Q: What does r²SCAN give for orthorhombic Ca2PdO4 (space group Pbam) (temperature: 300 K)?
A: The median speed (heat carriers along the best direction) is 3.2 km/s and the median lifetime (heat carriers along the best direction) is 7.1 ps.

Task: estimate the r²SCAN result for orthorhombic KCu(CO3)F (space group Pmc21) (temperature: 300 K).
Answer: median speed (heat carriers along the worst direction) 1.8 km/s and median lifetime (heat carriers along the worst direction) 3.9 ps

Q: What does r2SCAN+rVV10 give for PtTe2 (space group P-3m1) (at 300 K)?
A: The median speed (heat carriers along the worst direction) is 0.69 km/s and the median lifetime (heat carriers along the worst direction) is 29 ps.

Task: estimate the r2SCAN+rVV10 result for monoclinic VO(AsO4) (vanadyl arsenate) (space group P21/c) (temperature: 300 K).
Answer: median speed (heat carriers along the best direction) 2.6 km/s and median lifetime (heat carriers along the best direction) 8.8 ps

Q: What does r2SCAN+rVV10 give for trigonal HfSeS (space group P3m1) (temperature: 600 K)?
A: The median speed (heat carriers along the worst direction) is 1.3 km/s and the median lifetime (heat carriers along the worst direction) is 41 ps.

Q: What does r2SCAN+rVV10 give for trigonal MnPS3 (manganese phosphorus trisulfide) (space group P-31m) (temperature: 600 K)?
A: The median speed (heat carriers along the best direction) is 2.9 km/s and the median lifetime (heat carriers along the best direction) is 5.6 ps.

Task: estimate the r2SCAN+U result for hexagonal Fe2(HPO3)3 (iron(III) phosphite) (space group P63/m) (temperature: 600 K).
Answer: median speed (heat carriers) 2.7 km/s

Task: estimate the r2SCAN+rVV10 result for GaGeAsSe (space group P3m1) (at 600 K).
Answer: median speed (heat carriers along the best direction) 1.9 km/s and median lifetime (heat carriers along the best direction) 19 ps

Q: What does r2SCAN+U+rVV10 give for monoclinic CsTi2Cl7 (space group P21/m) (temperature: 300 K)?
A: The median speed (heat carriers along the best direction) is 1.3 km/s and the median lifetime (heat carriers along the best direction) is 2.6 ps.

Task: estimate the r²SCAN result for PbAlIO6 (space group P312) (at 300 K).
Answer: median speed (heat carriers along the best direction) 1.9 km/s and median lifetime (heat carriers along the best direction) 5.8 ps

Q: What does r2SCAN+U give for monoclinic BaV4O9 (space group P2/c) (temperature: 600 K)?
A: The median speed (heat carriers along the best direction) is 2.2 km/s and the median lifetime (heat carriers along the best direction) is 4.6 ps.

Q: What does r²SCAN give for orthorhombic BaCr2S4 (space group Pmmn) (temperature: 300 K)?
A: The median speed (heat carriers along the worst direction) is 2.1 km/s and the median lifetime (heat carriers along the worst direction) is 20 ps.

Q: What does r²SCAN give for SrPtO3 (space group Cmcm) (at 300 K)?
A: The median speed (heat carriers along the worst direction) is 2.1 km/s and the median lifetime (heat carriers along the worst direction) is 28 ps.

Task: estimate the r²SCAN result for monoclinic Co2MnSe4 (space group C2/m) (temperature: 600 K).
Answer: median speed (heat carriers along the best direction) 1.8 km/s and median lifetime (heat carriers along the best direction) 2.9 ps

Task: estimate the r²SCAN result for monoclinic CsCr5Se8 (space group C2/m) (temperature: 300 K).
Answer: median speed (heat carriers along the best direction) 1.6 km/s and median lifetime (heat carriers along the best direction) 8.7 ps

Task: estimate the r2SCAN+rVV10 result for tetragonal ordered Cs0.5K0.5YbP (space group P4mm) (temperature: 300 K).
Answer: median speed (heat carriers along the worst direction) 0.99 km/s and median lifetime (heat carriers along the worst direction) 10 ps